At the r2SCAN+rVV10 shifted to the HSE06 gap level, NaSbI4 (C2/m) shows a computed absorption onset relative to the band gap of 0.19 eV, a photon energy at which the direct absorption coefficient reaches 10 μm⁻¹ of 2.56 eV, a direct absorption coefficient at 589 nm of 0.00 per μm and an ideal solar cell efficiency for a 0.5 μm thick absorber with direct absorption only of 16.3 %. According to r2SCAN+rVV10 shifted to the HSE06 gap, ZrBa₂OSe₃ (Immm) has a computed absorption onset relative to the band gap of 0.43 eV, a photon energy at which the direct absorption coefficient reaches 10 μm⁻¹ of 2.98 eV, a direct absorption coefficient at 589 nm of 0.56 per μm and an ideal solar cell efficiency for a 0.5 μm thick absorber with direct absorption only of 15.4 %. At the r2SCAN shifted to the HSE06 gap level, SnCr₃Na₃S₈ (R-3m) shows a computed absorption onset relative to the band gap of 0.09 eV, a photon energy at which the direct absorption coefficient reaches 10 μm⁻¹ of 2.82 eV, a direct absorption coefficient at 589 nm of 0.43 per μm and an ideal solar cell efficiency for a 0.5 μm thick absorber with direct absorption only of 17.9 %. According to r2SCAN+rVV10 shifted to the HSE06 gap, WMoTeSe3 (P3m1) has a computed absorption onset relative to the band gap of 0.62 eV, a photon energy at which the direct absorption coefficient reaches 10 μm⁻¹ of 1.82 eV, a direct absorption coefficient at 589 nm of 21 per μm and an ideal solar cell efficiency for a 0.5 μm thick absorber with direct absorption only of 16.3 %. According to r2SCAN shifted to the HSE06 gap, SnZnP₁₄ (Pnma) has a computed absorption onset relative to the band gap of 0.21 eV, a photon energy at which the direct absorption coefficient reaches 10 μm⁻¹ of 2.50 eV, a direct absorption coefficient at 589 nm of 1.1 per μm and an ideal solar cell efficiency for a 0.5 μm thick absorber with direct absorption only of 17.9 %. At the r2SCAN shifted to the HSE06 gap level, AgMoTeO6 (P-31c) shows a computed absorption onset relative to the band gap of 0.04 eV, a photon energy at which the direct absorption coefficient reaches 10 μm⁻¹ of 1.76 eV and an ideal solar cell efficiency for a 0.5 μm thick absorber with direct absorption only of 28.0 %. According to r2SCAN+U+rVV10 shifted to the HSE06 gap, MnBe₂RbCl₈ (P-1) has a computed absorption onset relative to the band gap of 0.14 eV, a photon energy at which the direct absorption coefficient reaches 10 μm⁻¹ of 1.36 eV, a direct absorption coefficient at 589 nm of 7.9 per μm and an ideal solar cell efficiency for a 0.5 μm thick absorber with direct absorption only of 28.0 %. According to r2SCAN+rVV10 shifted to the HSE06 gap, InNaTeS (Cc) has a computed absorption onset relative to the band gap of 0.12 eV, a photon energy at which the direct absorption coefficient reaches 10 μm⁻¹ of 3.22 eV, a direct absorption coefficient at 589 nm of 0.00 per μm and an ideal solar cell efficiency for a 0.5 μm thick absorber with direct absorption only of 10.9 %. According to r2SCAN shifted to the HSE06 gap, FeNaN (P2₁/c) has a computed absorption onset relative to the band gap of 0.21 eV, a photon energy at which the direct absorption coefficient reaches 10 μm⁻¹ of 2.54 eV, a direct absorption coefficient at 589 nm of 0.00 per μm and an ideal solar cell efficiency for a 0.5 μm thick absorber with direct absorption only of 11.6 %. At the r2SCAN+rVV10 shifted to the HSE06 gap level, K2CaCd2S4 (C2/m) shows a computed absorption onset relative to the band gap of 0.27 eV, a photon energy at which the direct absorption coefficient reaches 10 μm⁻¹ of 4.12 eV, a direct absorption coefficient at 589 nm of 0.00 per μm and an ideal solar cell efficiency for a 0.5 μm thick absorber with direct absorption only of 5.8 %. According to r2SCAN shifted to the HSE06 gap, BaLi₂As₂ (I4/mmm) has a computed absorption onset relative to the band gap of 0.56 eV, a direct absorption coefficient at 589 nm of 26 per μm and an ideal solar cell efficiency for a 0.5 μm thick absorber with direct absorption only of 12.6 %. At the r2SCAN+U+rVV10 shifted to the HSE06 gap level, V₅NaBr₁₂ (P1) shows a computed absorption onset relative to the band gap of 0.06 eV, a photon energy at which the direct absorption coefficient reaches 10 μm⁻¹ of 1.55 eV, a direct absorption coefficient at 589 nm of 0.00 per μm and an ideal solar cell efficiency for a 0.5 μm thick absorber with direct absorption only of 16.2 %.